Within PBE, LaCrSb3 (lanthanum chromium triantimonide) (space group Pbcm, no. 57) is found to have a unit cell volume (Z = 4) of 517.4 Å³.

V2Sn3Se10 (space group C2/m, no. 12) was studied in rVV10, where its unit cell volume equals 742.7 Å³ and its number of atoms in the cell equals 30.

Within r2SCANh, CsRb2Na3Bi2 (space group R-3m) is found to have a unit cell volume (hexagonal axes) of 1087 Å³ and a number of formula units Z of 3.

ZnSe (space group Fm-3m) was studied in PBE, where its unit cell volume (8 atoms) equals 154.9 Å³.

YZrCl2 (space group R3m, no. 160) was studied in r2SCAN+D3(BJ), where its unit cell volume (hexagonal axes) equals 299.7 Å³ and its number of formula units Z equals 3.

Na6TaNbSe8 (space group P-4, no. 81) was studied in HSE06, where its unit cell volume equals 423.2 Å³ and its number of atoms in the cell equals 16.

NbOF3 (niobium oxytrifluoride) (space group Cmcm, no. 63) was studied in r2SCAN+rVV10, where its unit cell volume (Z = 4) equals 256.2 Å³.

GdPaO4 (space group P4/mmm, no. 123) was studied in r2SCAN, where its unit cell volume equals 78.84 Å³ and its number of atoms in the cell equals 6.